Simulation summary

We ran r2SCAN on C2Ta3 [P-3m1, #164] and found that its mean Bader basin volume (Ta) is 13.9 Å³ and its mean Bader basin volume (C) is 11.1 Å³. We ran r²SCAN+rVV10 on SrPbGeS4 [P21/m] and found that its mean Bader basin volume (Sr) is 18.8 Å³, its mean Bader basin volume (Pb) is 24.3 Å³, its mean Bader basin volume (Ge) is 12.1 Å³ and its mean Bader basin volume (S) is 29.3 Å³.